With LDA, we obtain for Cd2SnS3 (P-3m1) a unit-cell volume (6 atoms) of 121.6 Å³. Calculations on Mg$_{3}$Ga$_{9}$As$_{11}$ (R3m, #160) with r2SCAN yield a volume of the unit cell (hexagonal axes, Z = 3) of 1586 Å³. With r2SCAN, we obtain for Mg$_{6}$PtAu$_{5}$ (Immm, #71) a conventional cell volume (24 atoms) of 411.6 Å³. With r2SCAN, we obtain for Pd3PtIn4 (R-3m) a unit cell volume (hexagonal axes) of 420.0 Å³ and a number of atoms in the cell of 24.